Simulation summary

| Formula | Space group | System | Method | Result |
|---|---|---|---|---|
| trigonal BaIrPdO₆ (barium iridium palladium oxide) | No. 149 | - | r2SCAN | volume per atom 15.2 Å3/atom |
| SrPd4Ag8 | I4/mmm | - | r2SCAN | ε_1 at 633 nm -5.9; ε_2 at 633 nm 11 |
| Ba2Zr2N5 | P4/mmm | - | LDA | volume per atom 16.7 Å3/atom |
| tetragonal CsLiMnTe₂ (cesium lithium manganese telluride) | No. 119 | - | r2SCAN+rVV10 | largest spin magnetic moment in an atom-centered sphere 4.32 μB |
| NpSe3 | P21/m | - | r2SCAN+rVV10 | N_6d(E_F) of Np in states/(eV·Np atom) 0.014; N_5f(E_F) of Np in states/(eV·Np atom) 0.37; N_4p(E_F) of Se in states/(eV·Se atom) 0.009 |
| cubic K₂HfTeO₆ | No. 225 | +2.4% [001] uniaxial strain, lateral dimensions fixed | r2SCAN+D3(BJ) | lowest optical phonon frequency at Γ (imaginary shown as negative) 132.6 cm⁻¹; mean electronic dielectric constant ε_∞ 3.879; direction-averaged n(0) 1.970; birefringence (n_e − n_o) 0.008 |
| zavaritskite (bismuthyl fluoride) | - | electrons | r2SCAN with spin–orbit coupling | Seebeck coefficient at 600 K and a carrier concentration of 1e+18 cm⁻³ -532 μV K⁻¹; Seebeck coefficient at 600 K and a carrier concentration of 1e+19 cm⁻³ -335 μV K⁻¹; Seebeck coefficient at 600 K and a carrier concentration of 1e+20 cm⁻³ -153 μV K⁻¹; Seebeck coefficient at 600 K and a carrier concentration of 1e+21 cm⁻³ -52 μV K⁻¹ |
| monoclinic PbVO₃ (lead vanadium oxide) | No. 11 | - | PBEsol | average nearest-neighbor distance at the 7-coordinate Pb site 2.661 angstrom |